Computed values

1. trigonal CsCaTbCl₆ (P312, No. 149): r²SCAN+rVV10 shifted to the HSE06 gap (remark: 4f levels left out) direct-transition absorption onset at α = 1 × 10⁴ cm⁻¹ 7.01 eV, computed absorption edge offset above Eg 0.06 eV, direct-transition absorption onset at α = 10 × 10⁴ cm⁻¹ 7.09 eV, direct optical absorption coefficient α at λ = 589 nm 0.00 per μm, ideal solar cell efficiency for a 0.5 μm thick absorber with direct absorption only 0.0 %
2. rhombohedral Li₄CuAt₅ (R3m, No. 160): r²SCAN+rVV10 shifted to the HSE06 gap computed absorption edge offset above Eg 0.01 eV, direct-transition absorption onset at α = 10 × 10⁴ cm⁻¹ 4.52 eV, direct optical absorption coefficient α at λ = 589 nm 0.00 per μm, ideal solar cell efficiency for a 0.5 μm thick absorber with direct absorption only 12.4 %
3. cubic CePt₃ (Pm3̄m, No. 221): r2SCAN Drude plasma energy ħΩ_p 0.83 eV, √⟨v_F²⟩ 0.98 ×10⁵ m/s, resistivity–mean free path product (ρλ) 86.5 ×10⁻¹⁶ Ω m²
4. zinc-blende mercury(II) sulfide: r²SCAN+rVV10 CIE L* 59, CIELAB red-green coordinate a* 1, CIE b* -5, C* value in CIELAB color space 5
5. Janus SnSeS: r²SCAN+rVV10 electric field gradient (EFG) Vzz at tin nuclei 0.71 ×10²¹ V/m², (Vxx − Vyy)/Vzz at the Sn site 0.00, electric field gradient (EFG) Vzz at selenium nuclei -5.40 ×10²¹ V/m², (Vxx − Vyy)/Vzz at the Se site 0.00, electric field gradient (EFG) Vzz at sulfur nuclei -5.89 ×10²¹ V/m², (Vxx − Vyy)/Vzz at the S site 0.00
6. monoclinic AgNOF₄ (P2₁/c, No. 14): r2SCAN heat of formation -0.9 eV atom⁻¹
7. monoclinic SrSe₂F₁₀ (C2/c, No. 15): r²SCAN and r²SCAN+rVV10 electronic dielectric constant 2.51, ionic contribution to the dielectric constant 5.59, refr. index 1.58, optical birefringence 0.107, sub-bandgap reflectance 0.051, electronic polarizability volume 13.5 Å³ per formula unit
8. tetragonal Sr₃SnSe₄ (P4/mmm, No. 123), CB electrons: HSE06 + spin-orbit coupling thermoelectric power (TEP) at 300 K with doping of 1e+18 per cubic centimetre -417 μV/K, thermoelectric power (TEP) at 300 K with doping of 1e+19 per cubic centimetre -221 μV/K, thermoelectric power (TEP) at 300 K with doping of 1e+20 per cubic centimetre -55 μV/K
9. tetragonal LiBaSF (P4/nmm, No. 129): r²SCAN shifted to the HSE06 gap index of refraction at 589 nm for light polarized perpendicular to the c-axis 1.97, refractive index at 589 nm for light polarized along c 1.94
10. hexagonal CsLuO₂ (P6₃/mmc, No. 194): PBEsol heat of formation -2.7 eV atom⁻¹
11. tetragonal UOsGa₅ (P4/mmm, No. 123): HSE06 density of electronic states g(E) within roughly 0.4 eV on either side of the Fermi level 0.422 states/eV per atom, maximum spin magnetic moment on a single atom 2.119 μ_B
12. orthorhombic ordered Sn₀.₇₅Si₀.₂₅O₂ (Immm, No. 71): r2SCAN me* 0.25 m_e
13. orthorhombic ordered Ta₀.₅Nb₀.₅VNi (Amm2, No. 38): r2SCAN electric field gradient (EFG) Vzz at tantalum nuclei -8.48 ×10²¹ V/m², (Vxx − Vyy)/Vzz at the Ta site 0.38, Ta quadrupolar coupling constant CQ (absolute value) 650 MHz, highest nuclear quadrupole resonance frequency of tantalum 137 MHz, electric field gradient (EFG) Vzz at niobium nuclei -0.80 ×10²¹ V/m², (Vxx − Vyy)/Vzz at the Nb site 0.76
14. monoclinic La₃CuO₆ (P2/m, No. 10): Boltzmann equation in the hybrid HSE06 fractional contribution of the wave-like channel to κph at T = 300 K (BTE, HSE06 force constants) 7.19 %, κ_lat anisotropy (most conductive over least conductive direction) at T = 300 K in HSE06 1.3, HSE06 lattice thermal conductivity along the least conductive direction at 300 K 4.20 W m-1 K-1, mean phonon Γ/ω (HSE06, 300 K) 2.5 %, orientationally averaged κph at T = 300 K from the BTE with HSE06 force constants 4.93 W m-1 K-1
15. triclinic C₇H₇CeN₂O₈ (P1̄, No. 2): r²SCAN+rVV10 oxygen 2p occupation number per atom 4.7, mean energy of the filled oxygen 2p states measured from the valence band edge -5.85 eV, nitrogen 2p occupation number per atom 3.2, mean energy of the filled nitrogen 2p states measured from the valence band edge -6.22 eV, hydrogen 1s occupation number per atom 0.5, mean energy of the filled hydrogen 1s states measured from the valence band edge -8.68 eV
16. orthorhombic BaMnO₂I (Cmcm, No. 63): HSE06 computed direct band gap 3.97 eV, computed band gap including spin-orbit coupling 3.64 eV